Calculated properties

r2SCAN predicts that the (114) face of tetragonal Cu₃Si [#139] (top layer Cu₃Si, then Cu₃Si) has an out-of-plane displacement of outer silicon atoms (positive away from the slab centre) of 0.05 angstrom and an out-of-plane displacement of outer copper atoms (positive away from the slab centre) of 0.00 angstrom.